Calculated properties

Crystal	Symmetry	Case	Functional	Volume [Å³ per atom]
triclinic O6PuRbSe	P1, triclinic	-	r2SCAN	20
rhombohedral H2Hf3Mg2N8Ta2	R-3m, rhombohedral	-	r2SCAN	10
orthorhombic Au6Cu6Sc	Immm, orthorhombic	-	r2SCAN	15
monoclinic AsCoTe	P2_1/c, monoclinic	-	r2SCAN	18
trigonal GeSi3Sn2	P3m1, trigonal	(0001)-plane biaxial strain: -1%	GFN1-xTB (tight binding)	25
monoclinic BiO4Os	P2_1/c, monoclinic	-	HSE06	13
trigonal S5SeZn6	P31m, trigonal	-	PET-MAD-S 1.6 (machine-learned potential)	20
tetragonal Cs2MgS2Se2Sn	P-42_1m, tetragonal	-	r2SCAN+rVV10	31